DFT results

Task: estimate the r2SCAN + spin-orbit coupling result for BaPd2S4 in P21/m (remark: The undoped crystal's own electrons and holes change the coefficient by 10 μV/K or more up to 10¹⁸ per cm³ at 900 K, and the second set's often at heavier doping and lower temperature too. Those values hang on the gap, and on giving electrons and holes the same relaxation time. r2SCAN usually makes a gap too narrow. HSE06 gives these bands a gap of 1.78 eV).
Answer: undoped electrical conductivity over relaxation time at 600 K 0.00032 ×10¹⁸ per Ω m s and undoped electrical conductivity over relaxation time at 900 K 0.017 ×10¹⁸ per Ω m s

Task: estimate the r2SCAN+U result for Li2CrSnF6 in P1.
Answer: hull distance 119 meV/atom, calculated density 3.79 g/cm³ and formation energy E_f calculated with spin–orbit coupling (SOC) -2.750 eV per atom

Task: estimate the r2SCAN result for V2Mn3Ga3 in Immm.
Answer: number of 4p electrons per gallium atom in filled states 2.6 and occupied Ga 4p band centre relative to EF -3.64 eV

Q: What does PBEsol give for Ta2S5 in Cmmm?
A: The lowest q = 0 optical phonon frequency ν_opt (minus sign if imaginary) is -106.0 cm⁻¹.

Q: What does r2SCAN give for Ba3Mo2As4 in P-43m?
A: The heat of formation is -0.77 eV per atom.

Task: estimate the r2SCAN result for the (010) surface of NiCu in Pmmn (terminated by NiCu over NiCu).
Answer: local moment on the nickel atoms nearest the surface 0.84 μB

Task: estimate the r2SCAN result for AcCuO3 in Pm-3m.
Answer: interband contribution to ε2 at 0.5 eV 0.00, interband contribution to ε2 at 0.75 eV 3.4, interband contribution to ε2 at 1 eV 52, interband contribution to ε2 at 1.25 eV 25, interband contribution to ε2 at 1.5 eV 17 and interband contribution to ε2 at 2 eV 6.9

Task: estimate the r2SCAN + spin-orbit coupling result for positive charge carriers (holes) in Cs3(B12H12)Br in R-3m.
Answer: maximum power factor per unit relaxation time (PF/τ) at room temperature 13 ×10¹⁰ W/(m K² s), maximum power factor per unit relaxation time (PF/τ) at 600 K 17 ×10¹⁰ W/(m K² s) and maximum power factor per unit relaxation time (PF/τ) at 900 K 16 ×10¹⁰ W/(m K² s)

Task: estimate the G0W0 from r2SCAN (with r2SCAN's spin-orbit coupling added) result for CdGa2SiAs4 in I-42m.
Answer: computed minimum direct band gap (G0W0+SOC) 1.27 eV and computed G0W0+SOC direct–fundamental gap difference 0.00 eV

Task: estimate the r2SCAN result for CuHg2TeO6 in C2/m.
Answer: modulus of the Cu atomic spin moment with SO coupling 0.64 μB

Q: What does r2SCAN+rVV10 with HSE06 band edges give for Se on Hg's site in HgZn2Se3 in Cc (remark: further charges may be stable)?
A: The ZPL of the conduction-band-to-defect transition (initial charge state +1) is 1.04 eV, the lattice relaxation energy for electron capture by the +1 charge state is 0.51 eV, the mean phonon energy ħω for electron capture at q = +1 is 19 meV, the classical energy barrier to non-radiative electron capture by the defect in charge state +1 is 0.14 eV, the peak emission energy Eem for electron capture at charge +1 (if radiative) is 0.53 eV and the luminescence band width at room temperature for capture of an electron by the defect with charge +1 is 0.39 eV.

Q: What does r2SCAN+rVV10 give for Ba2SrSnSe4 in P2/m (remark: has imaginary modes; without LO-TO splitting)?
A: The highest optical phonon frequency at Γ is 151 cm⁻¹.

Q: What does HSEsol give for the (11-20) surface of FeCo3Pd2 in P3m1 (film thickness 7.8 Å)?
A: The magnetic moment per atom is 1.64 μB/atom.

Task: estimate the r2SCAN result for TmP5 in P21/m (at 300 K).
Answer: 50% quantile of the κL-weighted phonon frequency distribution for a 100 nm grain size 72 cm⁻¹ and 90% quantile of the κL-weighted phonon frequency distribution for a 100 nm grain size 179 cm⁻¹

Q: What does PBE+D3 give for BaLa2ZnO5 in I4/mcm?
A: The heat of formation is -2.88 eV per atom.

Q: What does r2SCAN give for KZn13 in Fm-3c?
A: The density of electronic states at εF is 0.12 per eV per atom.

Task: estimate the r2SCAN result for Ra2YbSbO6 in Fm-3m.
Answer: computed lowest direct bandgap 0.94 eV

Task: estimate the PBEsol result for lutetium titanate (Lu2Ti2O7) in C2/m ([001] axis strained uniaxially by -1.5%).
Answer: lowest q = 0 optical phonon frequency ν_opt (minus sign if imaginary) 100.8 cm⁻¹

Task: estimate the r2SCAN+U+rVV10 result for chromium(II) iodide (CrI2) in C2/m.
Answer: C46 -0.7 GPa

Q: What does PET-OMAD-S (machine-learned potential) give for Ni3Si in Pm-3m?
A: The lowest q = 0 optical phonon frequency ν_opt (minus sign if imaginary) is 205.5 cm⁻¹.

Task: estimate the HSE06 result for MnC10O2N8H8 in P-1.
Answer: optical permittivity ε_opt 3.01, index of refraction (n) 1.74, birefringence magnitude 0.548, electronic zero-frequency reflectivity R(0) 0.072 and αe 29.6 Å³ per formula unit

Q: What does PET-OMAD-S (machine-learned potential) give for CdAl4P4Se in R3m?
A: The modulus of rigidity (Hill average) is 37.32 GPa, the Hill-averaged Young's modulus is 96.23 GPa, the C11 is 130.9 GPa, the C12 is 51.72 GPa, the C13 is 42.19 GPa and the C33 is 151.4 GPa.

Task: estimate the r2SCAN result for Ta2Zn3Al14Si in P4/mmm.
Answer: atomic volume 15.6 Å3/atom

Q: What does r2SCAN+U give for Ba2NiRhO6 in Fm-3m?
A: The rigidity modulus is 74.0 GPa, the tensile modulus is 189 GPa, the Poisson ratio (ν) is 0.27, the calculated density is 6.84 g/cm³, the incompressibility K is 139 GPa and the AU is 0.18.